| crystal | space group | theory | result |
|---|---|---|---|
| MnOCl | P21/m | r2SCAN+U+rVV10 | mean Bader atomic volume of manganese 8.8 Å^3; mean Bader atomic volume of oxygen 12.5 Å^3; mean Bader atomic volume of chlorine 28.5 Å^3 |
| MgCo2(PO4)2 | C2/c | r2SCAN+U | mean Bader atomic volume of magnesium 5.0 Å^3; mean Bader atomic volume of cobalt 10.3 Å^3; mean Bader atomic volume of phosphorus 2.7 Å^3; mean Bader atomic volume of oxygen 14.4 Å^3 |
| orthorhombic Ni$_{4}$ZrSc$_{2}$Ge$_{2}$Si$_{2}$ | No. 71 | r2SCAN | mean Bader atomic volume of scandium 10.2 Å^3; mean Bader atomic volume of zirconium 14.4 Å^3; mean Bader atomic volume of nickel 13.5 Å^3; mean Bader atomic volume of germanium 20.5 Å^3; mean Bader atomic volume of silicon 14.3 Å^3 |
| tetragonal CrZnMg$_{30}$O$_{32}$ | No. 123 | r2SCAN+U | mean Bader atomic volume of magnesium 4.5 Å^3; mean Bader atomic volume of zinc 8.3 Å^3; mean Bader atomic volume of chromium 9.2 Å^3; mean Bader atomic volume of oxygen 14.0 Å^3 |
| tetragonal SnGa$_{3}$ | No. 139 | r2SCAN | mean Bader atomic volume of gallium 19.6 Å^3; mean Bader atomic volume of tin 23.9 Å^3 |
| cubic CrKFr$_{2}$Cl$_{6}$ | No. 225 | r2SCAN+U+rVV10 | mean Bader atomic volume of francium 42.2 Å^3; mean Bader atomic volume of potassium 19.1 Å^3; mean Bader atomic volume of chromium 9.1 Å^3; mean Bader atomic volume of chlorine 31.3 Å^3 |
| monoclinic PtN$_{4}$H$_{6}$O$_{4}$ | No. 12 | r2SCAN+rVV10 | mean Bader atomic volume of platinum 23.0 Å^3; mean Bader atomic volume of oxygen 14.8 Å^3; mean Bader atomic volume of nitrogen 10.3 Å^3; mean Bader atomic volume of hydrogen 2.9 Å^3 |
| cubic CoMgH$_{3}$ | No. 221 | r2SCAN | mean Bader atomic volume of magnesium 5.5 Å^3; mean Bader atomic volume of cobalt 12.4 Å^3; mean Bader atomic volume of hydrogen 6.0 Å^3 |
| monoclinic ZnAu | No. 10 | r2SCAN | mean Bader atomic volume of gold 19.9 Å^3; mean Bader atomic volume of zinc 11.3 Å^3 |
| orthorhombic In$_{5}$CuPtLa | No. 44 | r2SCAN | mean Bader atomic volume of lanthanum 25.2 Å^3; mean Bader atomic volume of platinum 25.6 Å^3; mean Bader atomic volume of copper 17.9 Å^3; mean Bader atomic volume of indium 22.5 Å^3 |
| monoclinic YSeO$_{4}$Cl | No. 12 | r2SCAN | mean Bader atomic volume of yttrium 12.5 Å^3; mean Bader atomic volume of selenium 8.1 Å^3; mean Bader atomic volume of chlorine 28.9 Å^3; mean Bader atomic volume of oxygen 15.4 Å^3 |
| orthorhombic Au$_{3}$Mg$_{5}$Sr$_{2}$ | No. 36 | r2SCAN | mean Bader atomic volume of strontium 20.1 Å^3; mean Bader atomic volume of magnesium 11.2 Å^3; mean Bader atomic volume of gold 48.3 Å^3 |
| tetragonal Ir$_{2}$RhTa | No. 123 | r2SCAN | mean Bader atomic volume of tantalum 11.4 Å^3; mean Bader atomic volume of rhodium 14.3 Å^3; mean Bader atomic volume of iridium 16.5 Å^3 |
| rhombohedral InAu$_{8}$Ca$_{3}$ | No. 160 | r2SCAN | mean Bader atomic volume of calcium 13.9 Å^3; mean Bader atomic volume of gold 23.1 Å^3; mean Bader atomic volume of indium 23.5 Å^3 |
| BaMg2Sn2 | I4/mmm | r2SCAN | mean Bader atomic volume of barium 30.2 Å^3; mean Bader atomic volume of magnesium 8.6 Å^3; mean Bader atomic volume of tin 50.2 Å^3 |
| tetragonal Ir$_{4}$Er$_{5}$Si$_{10}$ | No. 127 | r2SCAN | mean Bader atomic volume of erbium 14.9 Å^3; mean Bader atomic volume of iridium 23.8 Å^3; mean Bader atomic volume of silicon 16.2 Å^3 |
| Sc8RuSn2 | Immm | r2SCAN | mean Bader atomic volume of scandium 14.8 Å^3; mean Bader atomic volume of ruthenium 41.3 Å^3; mean Bader atomic volume of tin 42.5 Å^3 |
| tetragonal SnV$_{8}$ | No. 139 | r2SCAN | mean Bader atomic volume of vanadium 13.3 Å^3; mean Bader atomic volume of tin 22.0 Å^3 |
| monoclinic Rh$_{4}$SiSb$_{3}$ | No. 6 | r2SCAN | mean Bader atomic volume of rhodium 17.4 Å^3; mean Bader atomic volume of silicon 13.3 Å^3; mean Bader atomic volume of antimony 19.0 Å^3 |
| Pd4PtSn | Cmmm | r2SCAN | mean Bader atomic volume of palladium 15.5 Å^3; mean Bader atomic volume of platinum 17.8 Å^3; mean Bader atomic volume of tin 14.5 Å^3 |
| monoclinic OsLa$_{3}$Cl$_{3}$ | No. 11 | r2SCAN+rVV10 | mean Bader atomic volume of lanthanum 24.0 Å^3; mean Bader atomic volume of osmium 33.5 Å^3; mean Bader atomic volume of chlorine 33.7 Å^3 |
| orthorhombic Zn$_{2}$Sr$_{3}$Ge$_{3}$ | No. 63 | r2SCAN | mean Bader atomic volume of strontium 20.2 Å^3; mean Bader atomic volume of zinc 20.0 Å^3; mean Bader atomic volume of germanium 31.2 Å^3 |
| cubic IrNiZrSc | No. 216 | r2SCAN | mean Bader atomic volume of scandium 10.1 Å^3; mean Bader atomic volume of zirconium 13.4 Å^3; mean Bader atomic volume of nickel 17.0 Å^3; mean Bader atomic volume of iridium 26.4 Å^3 |
| orthorhombic AgPd$_{8}$Ge$_{2}$ | No. 71 | r2SCAN | mean Bader atomic volume of palladium 16.0 Å^3; mean Bader atomic volume of silver 14.9 Å^3; mean Bader atomic volume of germanium 12.8 Å^3 |